Calculations on MgCd2Se3 in Imm2 with r²SCAN+rVV10 yield an average QTAIM charge of Mg of 1.65 e, an average QTAIM charge of Cd of 0.81 e and an average QTAIM charge of Se of -1.09 e.
With r2SCAN, we obtain for the neutral H_i defect in Ag6ZnGa in P4/mmm (cell size N_atoms = 32) a largest atomic shift in the host crystal of 0.155 Å.
With r²SCAN+U, we obtain for ZnInMoF6 in P312 a mean on-site interatomic force constant (IFC) for Zn of 169 N/m, a mean on-site interatomic force constant (IFC) for In of 24 N/m, a mean on-site interatomic force constant (IFC) for Mo of 427 N/m and a mean on-site interatomic force constant (IFC) for F of 104 N/m.
Calculations on La2Au3ZnGe4 in P-4m2 with r2SCAN yield an enthalpy of formation of -0.6 eV per atom.
Calculations on HfIrAl2 in Cmcm with r2SCAN yield an ε2 at 3 eV excluding the intraband (Drude) term of 12 and an ε2 at 5 eV excluding the intraband (Drude) term of 9.2.
Calculations on GaAl4P5 in Imm2 with r2SCAN yield a powder d_eff of 17.3 pm/V, a d_max for E(2ω) ∥ E(ω) of 24.2 pm/V and a nonlinear optical Miller delta δM of 0.057 pm/V.
With r²SCAN+rVV10, we obtain for Rb2Pm2US6 in C2/m a m*_DOS (electrons) of 12 m_0, an effective conduction band density of states (300 K) of 1e+21 cm^-3, a gap to the next-higher conduction band in the same spin channel of 0.19 eV, a hole density-of-states effective mass of 22 m_0, an effective density of states for holes at T = 300 K of 2.5e+21 cm^-3 and a ΔE to next VB (same spin) of 0.00 eV.
Calculations on the P_O defect (site 1 of 9) in US2O9 in P-1 (on 1 of 18 sublattice sites) with HSE06 yield a theoretical electronic gap between occupied and empty levels of 2.260 eV, a total spin moment ms of the cell of 1 μB and a maximum local spin moment of 0.307 μB.
Calculations on the (0 0 1) facet of La4Cu6MnS10 in P-1 (top layer a half layer of S, then Cu) with r2SCAN yield a surface energy σ of 0.7 J m⁻².
Calculations on SrCoGe in P4/nmm with r²SCAN+rVV10 yield a layer thickness between outermost atomic planes of 5.12 Å, an interlayer spacing in the crystal of 8.78 Å and a shortest interlayer contact distance d_min of 4.52 Å.
Calculations on PtC4N2H16Cl6 in Immm with r²SCAN+rVV10 yield a spin-orbit-corrected cohesive energy E_coh of 3.60 eV per atom.
With r2SCAN, we obtain for Nd(SO4)(OH) in P21/c a rigidity modulus of 37.0 GPa, an E of 97.4 GPa, a Poisson's ratio ν of 0.32, a volumetric mass density of 4.64 g/cm3, a bulk modulus B of 88.5 GPa and a Ranganathan–Ostoja-Starzewski anisotropy index of 1.7.
Calculations on Be4SO3 in Cm with r2SCAN yield an effective mass of electrons of 0.53 m_0.
Calculations on the neutral S_i defect in Pb2CdSn2S5 in C2/m (vs. pure elements, 30 atoms/cell) with r2SCAN (remark: doubtful: the reference from which the result counts may be unsound) yield a formation energy of 0.8 eV.
With WC, we obtain for Hf2Ni4ZnGa in P-3m1 (uniaxial strain ε = +1.6% along [1-100]) an electronic density of states near the Fermi level (within about 0.2 eV) of 0.639 states/eV per atom.
Calculations on the C_P defect in In4AsP3 in Amm2 (4d site at (0, 0.25, 0.62), at the chemical potential limit giving the lowest defect formation energy) with r²SCAN+rVV10 with HSE06 band edges yield an E_f(q = 0, EF = E_VBM) of 2.98 eV and an E_f(q = -1, EF = E_VBM) of 3.00 eV.
Calculations on NaLiZnSnSe4 in Pc with r2SCAN yield a lowest q = 0 optical phonon frequency ν_opt (minus sign if imaginary) of 39.87 cm^-1, a direction-averaged optical dielectric constant of 5.103 and a directionally averaged long-wavelength refractive index of 2.259.
Calculations on NaGaAs in C2/m with LDA (remark: doubtful: it includes the strain energy of another functional's geometry) yield an enthalpy of formation of -0.4 eV per atom.
With HSE06, we obtain for the Y_Ba defect in double perovskite Ba2LuTaO6 (on 1 of 8 sublattice sites) a theoretical maximum gap around the Fermi energy of 4.968 eV and a theoretical electronic gap between occupied and empty levels of 0.000 eV.
Calculations on Cu3Au2Si in Cm with r2SCAN yield a bare conduction-electron plasma energy Ep of 6.57 eV, a minimum Drude plasma frequency over polarization directions of 5.93 eV, an energy of the lowest-lying plasmon of 12.71 eV, a plasmonic quality factor −ε1/ε2 at 633 nm of 0.77, an αs (opaque sample) of 30 % and a visible transmittance T_vis at a film thickness of 10 nm of 28 %.
Calculations on LaNiAs in P63/mmc with LDA yield an electronic density of states near the Fermi level (within about 0.2 eV) of 0.412 states/eV per atom.
With r2SCAN, we obtain for Rh2SiSb in Pmn21 a per-atom electron population of the occupied Sb(5p) states of 3.1 and a band center ε_5p − EF of occupied Sb states of -4.40 eV.
With vdW-DF2, we obtain for MgZn3Se2Te2 in P3m1 a K0 of 38 GPa.
Calculations on Ti3Fe2Ga in P4/mmm with PBEsol yield a lowest q = 0 optical phonon frequency ν_opt (minus sign if imaginary) of 96.00 cm^-1.
Calculations on Hf3NbZn2 in P4/mmm with r2SCAN yield a principal component of the electric field gradient at the niobium site of 7.58 ×10²¹ V/m², a η of the EFG at Nb of 0.00, an unsigned quadrupole coupling constant (QCC) of Nb of 58.7 MHz, a highest NQR transition frequency for Nb of 9.78 MHz, a principal component of the electric field gradient at the zinc site of -0.83 ×10²¹ V/m² and a η of the EFG at Zn of 0.00.
Calculations on ZrNbFe3Co in R3m with PBEsol+DMFT yield a maximum dynamically screened moment of a d shell in the paramagnetic state of 0.663 μB, a largest unscreened (instantaneous) d-shell local moment of 1.920 μB and a quasiparticle mass enhancement of 1.787.
Calculations on Ba6Ag2Al in Immm with r2SCAN yield a Ba-5d N(EF) per eV per Ba atom of 0.74, an Ag-4d N(EF) per eV per Ag atom of 0.022 and an Al-3p N(EF) per eV per Al atom of 0.88.
Calculations on PtAg3 in Pm-3m with PBEsol with the coupling to phonons, with spin-orbit coupling yield an electronic heat capacity coefficient γel (SOC included) of 4.09 mJ/(mol K²).
With r²SCAN shifted to the HSE06 gap, we obtain for EuTiSbO6 in P312 an ordinary refractive index at 589 nm of 2.06 and a real part of the refractive index for E ∥ c at 589 nm of 2.02.
With the study of a defect (r²SCAN+rVV10, against HSE06's band edges), we obtain for P on Cr's site in CrO3 in Ama2 a peak position of the acceptor luminescence band of 1.54 eV.
Calculations on SnS2 monolayer in contact with TiN(100) with r²SCAN+rVV10 yield an unrelaxed W_sep of 1.13 J m⁻², a vertical separation dz at the interface of 2.70 Å, a WF of the contact of 2.90 eV and a change in vacuum level upon adsorption of the 2D material of 2.16 eV.
With r2SCAN, we obtain for the (0 0 1) facet of LaPd2Si2 in I4/mmm (top layer Si, then 2 Pd) a work function of 4.7 eV.